Calculated properties

formula	symmetry	method	result
GaVFe2	#225	r2SCAN meta-GGA	most intense Raman peak 250 1/cm
RbGe3TaO9	#188	r2SCAN meta-GGA	most intense Raman peak 461 1/cm; percent of the area under the Raman spectrum due to the strongest band 27; absolute Raman scattering efficiency of the strongest line 89 ×10⁻⁹ per cm per sr; Raman efficiency (total) 330 ×10⁻⁹ per cm per sr; isotropic average of the electronic dielectric tensor 3.02
Lu2CaO4	#63	r2SCAN meta-GGA	most intense Raman peak 377 1/cm; percent of the area under the Raman spectrum due to the strongest band 32; absolute Raman scattering efficiency of the strongest line 35 ×10⁻⁹ per cm per sr; Raman efficiency (total) 110 ×10⁻⁹ per cm per sr; isotropic average of the electronic dielectric tensor 3.96
SrK2P4O12	#82	r2SCAN meta-GGA	most intense Raman peak 1158 1/cm; percent of the area under the Raman spectrum due to the strongest band 24; absolute Raman scattering efficiency of the strongest line 36 ×10⁻⁹ per cm per sr; Raman efficiency (total) 150 ×10⁻⁹ per cm per sr; isotropic average of the electronic dielectric tensor 2.35
AlBiAg2S4	#31	r2SCAN meta-GGA	most intense Raman peak 226 1/cm; percent of the area under the Raman spectrum due to the strongest band 23; absolute Raman scattering efficiency of the strongest line 2000 ×10⁻⁹ per cm per sr; Raman efficiency (total) 8800 ×10⁻⁹ per cm per sr; isotropic average of the electronic dielectric tensor 6.92